First-principles data

We ran AM05 on Bi₄P₄Te₃S₃ (P2/m) and found that its unit-cell volume is 356.5 Å³ and its number of formula units Z is 1.

When YCu₄Al₂ (I4/mmm) is calculated with r²SCAN, the unit-cell volume is 206.2 Å³ and the number of formula units Z is 2.

We ran r²SCAN on Ba3MoOSe4 (Pnma) and found that its unit-cell volume is 1004 Å³ and its number of atoms in the cell is 36.

When ordered Mg₀.₇₅Zn₀.₂₅Se₀.₅Te₀.₅ (Pmm2) is calculated with PET-OMAD-S (machine-learned potential), the unit-cell volume is 227.4 Å³, the number of atoms in the cell is 8 and the volume per atom is 28.42 Å³.

When Ti₂SiGe₃ (Pc) is calculated with GGA-PBEsol, the unit-cell volume is 180.8 Å³ and the number of formula units Z is 2.

We ran GGA-PBEsol on Y₂ZrC₃ (C2/m) and found that its unit-cell volume (12 atoms) is 176.5 Å³.

When WSi₂Ru (Fm-3m) is calculated with PET-OMAD-S (machine-learned potential), the unit-cell volume (16 atoms) is 210.8 Å³ and the volume per atom is 13.18 Å³.

When ZnSiO₃ (zinc metasilicate) (C2/m) is calculated with PET-OMat-S (machine-learned potential), the unit-cell volume is 196.6 Å³ and the number of atoms in the cell is 20.

When In₂O₃ (indium sesquioxide) (Cmcm) is calculated with r²SCAN, the unit-cell volume is 238.6 Å³ and the number of formula units Z is 4.

When VMoFe (P4/nmm) is calculated with MACE-MPA-0 (machine-learned potential), the unit-cell volume is 82.02 Å³ and the number of formula units Z is 2.

We ran HSE on ZnGeSe₃ (R-3) and found that its unit-cell volume (hexagonal axes, 30 atoms) is 723.9 Å³ and its volume per atom is 24.13 Å³.

When AsTe (Fm-3m) is calculated with DFT-LDA, the unit-cell volume (Z = 4) is 197.6 Å³.

We ran GGA-PBEsol on TiTa₃C₂ (C2/m) and found that its unit-cell volume is 321.6 Å³ and its number of formula units Z is 4.

When Mn₃Fe₂Ti₃O₁₂ (P1) is calculated with r²SCAN+U, the unit-cell volume (Z = 1) is 214.2 Å³.

We ran r²SCAN on La₃Pd₂Au₃ (Cmcm) and found that its unit-cell volume (32 atoms) is 770.6 Å³.

We ran r²SCAN on CdCoIO₆ (P312) and found that its unit-cell volume (9 atoms) is 105.1 Å³.

We ran GGA-PBEsol on B₄PAsSb₂ (R3m) and found that its unit-cell volume (hexagonal axes, Z = 3) is 363.4 Å³.

We ran SevenNet-l3i5 (machine-learned potential) on ZnIrCl₆ (R-3) and found that its unit-cell volume (hexagonal axes, Z = 3) is 513.9 Å³ and its volume per atom is 21.41 Å³.

When PbPd₂O₄ (I4₁/a) is calculated with r²SCAN, the unit-cell volume is 342.2 Å³, the number of atoms in the cell is 28 and the volume per atom is 12.22 Å³.

We ran r²SCAN on SnSiP2 (I-42d) and found that its unit-cell volume (16 atoms) is 347.3 Å³.

When BiAs₃Se₃O₄ (Amm2) is calculated with GGA-PBEsol, the unit-cell volume is 363.5 Å³ and the number of atoms in the cell is 22.

We ran r²SCAN on HfNi₄Ag (F-43m) and found that its unit-cell volume is 307.6 Å³ and its number of formula units Z is 4.

We ran r²SCAN on ZnMoN₂ (P6₃mc) and found that its unit-cell volume (8 atoms) is 83.97 Å³ and its volume per atom is 10.50 Å³.

When ordered In₀.₅Ga₀.₅As₀.₂₅Sb₀.₇₅ (R-3m) is calculated with optPBE-vdW, the unit-cell volume (hexagonal axes, 24 atoms) is 624.5 Å³.

When ZrIn₂Ga (I4/mmm) is calculated with HISS+SOC, the unit-cell volume is 163.0 Å³, the number of formula units Z is 2 and the volume per atom is 20.37 Å³.

When Cs₃Mg₂F₇ (I4/mmm) is calculated with r²SCAN, the unit-cell volume is 403.7 Å³ and the number of formula units Z is 2.

We ran MACE-MPA-0 (machine-learned potential) on GaAl₂As₃ (Cmc2₁) and found that its unit-cell volume (24 atoms) is 566.2 Å³.

We ran r²SCAN on ScZrTiIn (P4/nmm) and found that its unit-cell volume (8 atoms) is 170.0 Å³ and its volume per atom is 21.25 Å³.

We ran vdW-DF-cx on Th3P4-type La₃S₄ and found that its unit-cell volume (Z = 4) is 644.3 Å³.

When Ga2SnO3 (P2/m) is calculated with r²SCAN+rVV10, the unit-cell volume (12 atoms) is 173.5 Å³ and the volume per atom is 14.46 Å³.

When CdSnAsSb (Cc) is calculated with MACE-MPA-0 (machine-learned potential), the unit-cell volume (16 atoms) is 520.2 Å³ and the volume per atom is 32.51 Å³.

We ran r²SCAN+rVV10 on RhSbO₄ (I4₁md) and found that its unit-cell volume is 266.2 Å³ and its number of atoms in the cell is 24.